Calculated properties

crystal, space group, method, remark, result
MgHgO2, R-3m, DFT-r2SCAN, -, "unit cell volume (hexagonal axes, 12 atoms) 160.0 Å³"
P, #205, r2SCAN+rVV10, -, unit-cell volume 278.7 Å³; number of atoms in the cell 8
InGa₃Se₃S, #156, PBEsol+D3(BJ), -, unit cell volume 187.3 Å³; number of formula units Z 1; volume per atom 23.41 Å³
Ca₅NbO₆, #12, AM05, -, unit-cell volume (Z = 2) 309.3 Å³
Pb₄GeSn₃, #38, DFT-r2SCAN, -, conventional cell volume 590.2 Å³; number of formula units Z 2
ordered Hf₀.₅Zr₀.₅Si, #26, PET-MAD-S 1.6 (machine-learned potential), -, unit-cell volume 138.5 Å³; number of atoms in the cell 8
Pb₃IF₅, #38, optB86b-vdW, -, unit-cell volume 361.3 Å³; number of formula units Z 2
CsRbY₂Se₄, #187, DFT-PBEsol, -, cell volume V 243.1 Å³; number of formula units Z 1; volume per atom 30.38 Å³
MgTi₄Co₅, #166, r2SCAN+rVV10, -, volume of the conventional unit cell (hexagonal axes) 394.2 Å³; number of atoms in the cell 30
BaHgF4, R-3m, DFT-r2SCAN, -, "unit cell volume (hexagonal axes, Z = 3) 304.4 Å³"
Nb₃Se₅Cl₇, #11, DFT-HSE06, it relaxed far from the starting structure, cell volume 928.8 Å³; number of atoms in the cell 30
CoNi₄Si₁₀, #12, MACE-MPA-0 (machine-learned potential), -, unit cell volume 399.5 Å³; number of atoms in the cell 30
PbFCl-type EuOCl, -, DFT-r2SCAN, -, volume of the unit cell (Z = 2) 106.8 Å³
RbCsIn₂Se₄, #187, r2SCAN+D3(BJ)+SOC, -, unit-cell volume 233.3 Å³; number of formula units Z 1
Zr₄CoIrPt₂Cu₄Al₄, #121, DFT-PBEsol, -, cell volume V (Z = 2) 485.0 Å³
TiMoN₂, #156, DFT-PBE, -, cell volume 47.96 Å³; number of atoms in the cell 4; volume per atom 11.99 Å³
WTeO6, P4/mbm, PET-OMAD-S (machine-learned potential), -, unit cell volume (Z = 2) 219.4 Å³
Na₂Mg₂AsP, #115, DFT-PBEsol, -, conventional cell volume 131.4 Å³; number of formula units Z 1
YNi₂Al₂, #139, DFT-r2SCAN, -, unit-cell volume (Z = 4) 325.0 Å³
BaPtS₆, #2, PET-OMat-S+D3(BJ) (machine-learned potential), -, cell volume V (Z = 1) 232.3 Å³; volume per atom 29.03 Å³
SnOS, #2, r2SCAN+rVV10, -, cell volume 428.6 Å³; number of atoms in the cell 24
LiMg₇Hg₂₃BS₃₂, #1, HSEsol, -, unit cell volume 1515 Å³; number of formula units Z 1
Mg₃Ga₂Al₂, #71, DFT-r2SCAN, -, unit cell volume 260.5 Å³; number of formula units Z 2; volume per atom 18.61 Å³
sigma-Ta2Al, P42/mnm, r2SCAN0, -, volume of the conventional unit cell (Z = 10) 506.7 Å³; volume per atom 16.89 Å³
TaWGe₂Si₂, #65, DFT-PBEsol, -, unit-cell volume (12 atoms) 175.2 Å³; volume per atom 14.60 Å³
Pt₁₀HgPbSi₂, #47, DFT-PBEsol, -, conventional cell volume 224.0 Å³; number of formula units Z 1; volume per atom 16.00 Å³
beta-Sn, #141, SevenNet-0 (machine-learned potential), -, conventional cell volume 115.2 Å³; number of atoms in the cell 4; volume per atom 28.81 Å³
HfVO₄, #31, DFT-PBEsol, -, conventional cell volume (12 atoms) 147.7 Å³; volume per atom 12.31 Å³
Cd2HgTe3, Pm, Stillinger-Weber (force field), -, volume of the unit cell 406.6 Å³; number of formula units Z 2
BeCd₃Te₃S, #160, DFT-r2SCAN, -, "volume of the conventional unit cell (hexagonal axes, 24 atoms) 698.8 Å³"
Cr₂MoWN₄, #10, DFT-PBE, -, cell volume 73.48 Å³; number of formula units Z 1
NaSe, #12, PET-OMAD-S (machine-learned potential), -, unit cell volume 191.6 Å³; number of atoms in the cell 8